{"compound": "aluminum hydride (Al5H9)", "space_group": "I4mm", "method": "r2SCAN+D3(BJ)", "unit cell volume (Z = 2) [Å³]": 499.6, "volume per atom [Å³]": 17.84}
{"compound": "rocksalt hafnium mononitride", "space_group": "Fm-3m", "method": "RPBE", "cell volume V (Z = 4) [Å³]": 95.76}
{"compound": "intermetallic MoSn5", "space_group": "I4/mcm", "method": "r2SCAN meta-GGA", "unit cell volume (24 atoms) [Å³]": 569.9}
{"compound": "intermetallic Mo3In", "space_group": "Pm-3n", "method": "WC", "unit cell volume [Å³]": 131.7, "number of atoms in the cell": 8, "volume per atom [Å³]": 16.46}
{"compound": "W2Ir3Zn", "space_group": "P4/mmm", "method": "r2SCAN meta-GGA", "unit cell volume [Å³]": 86.95, "number of formula units Z": 1, "volume per atom [Å³]": 14.49}
{"compound": "holmium tantalum boride (HoTaB4)", "space_group": "P6/mmm", "method": "r2SCAN meta-GGA", "unit-cell volume [Å³]": 61.32, "number of atoms in the cell": 6}
{"compound": "zirconium nickel silicide (ZrNi2Si3)", "space_group": "I4/mmm", "method": "optPBE-vdW", "cell volume (Z = 4) [Å³]": 345.1, "volume per atom [Å³]": 14.38}
{"compound": "platinum palladium germanide (PtPd2Ge4)", "space_group": "R-3m", "method": "r2SCAN+rVV10", "conventional cell volume (hexagonal axes) [Å³]": 363.3, "number of formula units Z": 3, "volume per atom [Å³]": 17.30}
{"compound": "GaAlSb2", "space_group": "P-4m2", "method": "DFT (PBEsol)", "volume of the unit cell [Å³]": 115.9, "number of formula units Z": 1}
{"compound": "hafnium zirconium molybdenum germanide (HfZrMo2Ge2)", "space_group": "I4mm", "method": "HISS", "unit-cell volume [Å³]": 207.2, "number of atoms in the cell": 12}
{"compound": "WCl4", "space_group": "P-1", "method": "r2SCAN+U+rVV10", "cell volume (10 atoms) [Å³]": 246.1, "volume per atom [Å³]": 24.61}
{"compound": "copper iron tin sulfide (Cu2FeSnS4)", "space_group": "Fmm2", "method": "PET-OMat-S (machine-learned potential)", "conventional cell volume (32 atoms) [Å³]": 638.6}
{"compound": "As1 Ba1 Cd2 P1", "space_group": "P4mm", "method": "PET-OMAD-S (machine-learned potential)", "unit cell volume (Z = 1) [Å³]": 145.2}
{"compound": "Ge1 Ru2 Si1", "space_group": "P21", "method": "PET-MAD-S 1.6 (machine-learned potential)", "cell volume V (8 atoms) [Å³]": 110.0}
{"compound": "zirconium niobium tin selenide (Zr2NbSn2Se10)", "space_group": "P3m1", "method": "r2SCAN+rVV10", "cell volume V (15 atoms) [Å³]": 378.8}
{"compound": "monoclinic perovskite bismuth manganite", "space_group": "C2/c", "method": "r2SCAN meta-GGA", "conventional cell volume [Å³]": 487.6, "number of formula units Z": 8}
{"compound": "terbium cobalt germanide (Tb3Co2Ge3)", "space_group": "Cmcm", "method": "r2SCAN meta-GGA", "unit cell volume (Z = 4) [Å³]": 613.8}
{"compound": "CuAl2-type diiron boride", "method": "HISS", "unit cell volume (Z = 4) [Å³]": 113.4}
{"compound": "gallium scandium nitride (Ga5ScN6)", "space_group": "Pmm2", "method": "GFN1-xTB (tight binding)", "conventional cell volume [Å³]": 147.2, "number of atoms in the cell": 12}
{"compound": "intermetallic Fe2CoMn", "space_group": "P4/mmm", "method": "DFT (PBEsol)", "conventional cell volume (Z = 1) [Å³]": 43.31}
{"compound": "titanium platinum silicide (TiPtSi)", "space_group": "F-43m", "method": "SCAN+rVV10", "volume of the unit cell [Å³]": 197.6, "number of formula units Z": 4}
{"compound": "Mo3 Se7 Te1 Ti1", "space_group": "P3m1", "method": "GFN1-xTB (tight binding)", "remark": "doubtful: it relaxed to a cell whose proportions differ from the given one's by over 8%", "unit cell volume (12 atoms) [Å³]": 239.2, "volume per atom [Å³]": 19.94}
{"compound": "Ba2OsBiO6", "space_group": "R-3", "method": "MACE-MPA-0 (machine-learned potential)", "volume of the conventional unit cell (hexagonal axes) [Å³]": 476.3, "number of formula units Z": 3}
{"compound": "indium(III) antimonide (InSb)", "method": "rVV10", "unit-cell volume (Z = 4) [Å³]": 295.3, "volume per atom [Å³]": 36.91}
{"compound": "intermetallic SrNiPt", "space_group": "P-6m2", "method": "r2SCAN meta-GGA", "unit-cell volume [Å³]": 64.86, "number of atoms in the cell": 3, "volume per atom [Å³]": 21.62}
{"compound": "cesium potassium indium fluoride (CsKIn2F6)", "space_group": "P21/m", "method": "r2SCAN+rVV10", "cell volume V [Å³]": 387.2, "number of formula units Z": 2}
{"compound": "pyrite-type silicon diphosphide", "space_group": "Pa-3", "method": "r2SCAN meta-GGA", "unit cell volume (Z = 4) [Å³]": 187.7}
{"compound": "Cu2ZnSnSe4", "space_group": "I-42m", "method": "SG4", "volume of the conventional unit cell [Å³]": 362.2, "number of atoms in the cell": 16, "volume per atom [Å³]": 22.64}
{"compound": "Cu2SiSe3", "space_group": "Imm2", "method": "HSE06 hybrid DFT", "unit cell volume (Z = 2) [Å³]": 252.5}
{"compound": "cesium sodium vanadium oxide (CsNaV2O6)", "space_group": "C2/c", "method": "r2SCAN meta-GGA", "unit-cell volume [Å³]": 668.4, "number of atoms in the cell": 40}
{"compound": "Cl5 Cr2 F2 I1 Tl4", "space_group": "C2/m", "method": "r2SCAN meta-GGA", "unit cell volume [Å³]": 735.7, "number of formula units Z": 2}
{"compound": "O12 Si2 Y5", "space_group": "C2/m", "method": "HSE06 hybrid DFT", "volume of the conventional unit cell [Å³]": 459.3, "number of atoms in the cell": 38}